Calculated properties

InMoO4 [P21/c, monoclinic] / r2SCAN+U / Curie transition temperature: 48 K / MFA critical temperature T_c: 94 K / θ_CW: 94 K / magnon bandwidth: 99 meV / spin-wave stiffness constant D: 65 meV Å² / exchange stiffness A: 0.36 pJ/m